Calculated properties

Crystal, Symmetry, Theory, Remark, Enthalpy of mixing ΔH_mix from the P312 end members HfSnPtS6 and HfSnPtSe6 [meV atom⁻¹]
HfSnPtSe3S3, "P1, triclinic", r2SCANh, doubtful: it includes the strain energy of another functional's geometry, -0.159